DFT results

Calculations on SnMgNa2S4 [I-42m] with DFT (r2SCAN) yield a conventional cell volume (16 atoms) of 415.2 Å³.
Calculations on NiMn3Fe2 [C2/m] with DFT (PBEsol) (remark: not the ground state; doubtful) yield a cell volume of 123.6 Å³, a number of atoms in the cell of 12 and a volume per atom of 10.30 Å³.
Calculations on AgCuScY [P4mm] with DFT (r2SCAN) yield a conventional cell volume (Z = 1) of 81.00 Å³.
With WC, we obtain for B8 MgTe a cell volume V (4 atoms) of 106.0 Å³.
Calculations on TaAg3Te4 [P-43m] with r2SCAN+rVV10 yield a unit cell volume of 256.6 Å³ and a number of atoms in the cell of 8.
With Stillinger-Weber (force field), we obtain for Cd8SeTe7 [R3m] a unit cell volume (hexagonal axes) of 1591 Å³ and a number of formula units Z of 3.
With DFT (PBEsol), we obtain for SrAuAs [P-6m2] a unit-cell volume (Z = 1) of 73.14 Å³ and a volume per atom of 24.38 Å³.
With DFT (LDA), we obtain for zinc blende MgSe a unit-cell volume of 202.6 Å³ and a number of formula units Z of 4.
Calculations on ScHo4O5Br5 [P4/ncc] with r2SCAN+rVV10 yield a conventional cell volume (Z = 4) of 1259 Å³.
With DFT (r2SCAN), we obtain for TlLi2AsS4 [I-42m] a cell volume V of 363.2 Å³, a number of atoms in the cell of 16 and a volume per atom of 22.70 Å³.
With HSEsol, we obtain for PtSrSi3 [Fmm2] a unit cell volume of 359.6 Å³ and a number of atoms in the cell of 20.
With SOGGA, we obtain for SnLiCl3 [Pm] a unit cell volume (5 atoms) of 135.4 Å³.